Simulation summary

yttrium disilicide (Fm$\bar{3}$m, no. 225) / r2SCAN+SOC / unit cell volume (12 atoms) 288.0 Å³ / volume per atom 24.00 Å³
CuNi3O6 (P-1) / r2SCAN meta-GGA / unit cell volume 102.0 Å³ / number of formula units Z 1
Co$_3$PtNi$_4$ (Cm, no. 8) / DFT (PBEsol) / unit cell volume (16 atoms) 178.1 Å³
antiperovskite Er$_3$InC (Pm$\bar{3}$m, no. 221) / DFT (PBEsol) (remark: not the ground state) / unit cell volume 113.0 Å³ / number of formula units Z 1
Sc2Si2S7 (C2/m) / r2SCAN meta-GGA / unit cell volume 490.6 Å³ / number of atoms in the cell 22
Sr$_3$Y$_2$Si$_3$ (Cmce, no. 64) / r2SCAN meta-GGA / unit cell volume 1869 Å³ / number of atoms in the cell 64 / volume per atom 29.20 Å³
Cs$_3$K(SeO$_3$)$_2$ (P$\bar{3}$m1, no. 164) / r2SCAN meta-GGA / unit cell volume 279.2 Å³ / number of atoms in the cell 12
RuO2 (P42/mnm) / GFN1-xTB (tight binding) / unit cell volume (6 atoms) 63.30 Å³
Ta$_2$GeC (P3m1, no. 156) / SevenNet-l3i5 (machine-learned potential) / unit cell volume 66.78 Å³ / number of formula units Z 1
La$_2$ScYO$_6$ (P2$_1$/c, no. 14) / MACE-MPA-0 (machine-learned potential) / unit cell volume (Z = 2) 290.2 Å³
Sn$_7$Si$_2$C (R3m, no. 160) / r2SCAN meta-GGA / unit cell volume (hexagonal axes, 30 atoms) 859.7 Å³ / volume per atom 28.66 Å³
V$_6$WMn (Cmmm, no. 65) / DFT (PBEsol) / unit cell volume 206.4 Å³ / number of atoms in the cell 16
CsCdBi (P4/nmm) / HSE06 hybrid DFT / unit cell volume (6 atoms) 237.2 Å³
Ge$_2$Mg$_2$SeS$_2$Te (Cm, no. 8) / WC / unit cell volume (16 atoms) 345.4 Å³ / volume per atom 21.59 Å³
ScYO$_3$ (C2/m, no. 12) / DFT (PBEsol) / unit cell volume (20 atoms) 242.7 Å³
TiMoSi (P3m1, no. 156) / r2SCAN meta-GGA / unit cell volume 47.85 Å³ / number of atoms in the cell 3
BaGa$_2$Br$_6$ (R3, no. 146) / r2SCAN+rVV10 / unit cell volume (hexagonal axes) 950.9 Å³ / number of atoms in the cell 27
diamond cubic tin / PET-OMAD-S (machine-learned potential) / unit cell volume (8 atoms) 278.3 Å³
thortveitite-type zinc pyrophosphate / DFT (PBE) / unit cell volume (Z = 2) 246.9 Å³
K5AuPAs (P63mc) / DFT-LDA / unit cell volume (16 atoms) 492.3 Å³
In$_3$Al$_2$P$_2$Sb$_3$ (R3m, no. 160) / HSEsol / unit cell volume (hexagonal axes) 841.3 Å³ / number of formula units Z 3
Y$_6$Ni$_{16}$Si$_7$ (Fm$\bar{3}$m, no. 225) / DFT (PBE) / unit cell volume 1622 Å³ / number of atoms in the cell 116 / volume per atom 13.98 Å³
MnGa$_4$ (Im$\bar{3}$m, no. 229) / SevenNet-0 (machine-learned potential) / unit cell volume 176.0 Å³ / number of formula units Z 2
V$_4$AuC$_2$S (P$\bar{6}$m2, no. 187) / r2SCAN+D3(BJ) / unit cell volume (8 atoms) 92.90 Å³
tetragonal CsAuBr3 perovskite (I4/mmm) / rev-vdW-DF2 / unit cell volume (20 atoms) 675.2 Å³
Sr$_2$AsI (R$\bar{3}$m, no. 166) / DFT (PBEsol) / unit cell volume (hexagonal axes, 12 atoms) 415.7 Å³
NaGeO$_6$I (P312, no. 149) / DFT (PBEsol) / unit cell volume 114.5 Å³ / number of atoms in the cell 9 / volume per atom 12.72 Å³
ZnC4N2H14Cl4 (P21/c) / r2SCAN+D4 / unit cell volume (Z = 2) 500.5 Å³
haydeeite (Cu$_3$Mg(OH)$_6$Cl$_2$) / revPBE+D3 / unit cell volume 191.9 Å³ / number of formula units Z 1
cubic lead titanate (Pm$\bar{3}$m, no. 221) / DFT-LDA / unit cell volume (5 atoms) 58.70 Å³
bismuth copper oxysulfide (P4/nmm, no. 129) / r2SCAN meta-GGA / unit cell volume 128.4 Å³ / number of formula units Z 2 / volume per atom 16.05 Å³
NaScO$_2$ (P6$_3$/mmc, no. 194) / BEEF-vdW / unit cell volume (Z = 2) 97.57 Å³